Computed values

Q: What does r2SCAN-L give for cubic perovskite CrBaO$_{3}$ (space group Pm-3m) (remark: not the ground state)?
A: The magnetic moment per atom is 0.40 Bohr magnetons per atom.

Q: What does r2SCAN+rVV10 give for tetragonal CoSe (space group P4/nmm)?
A: The magnetic moment per atom is 0.00 Bohr magnetons per atom.

Task: estimate the r2SCAN meta-GGA result for the (110) facet of L21 AlTiZr$_{2}$ (7.2 Å thick).
Answer: magnetic moment per atom 0.79 Bohr magnetons per atom

Q: What does r2SCAN meta-GGA give for Ba2GaGeN (space group P21/m)?
A: The magnetic moment per atom is 0.00 Bohr magnetons per atom.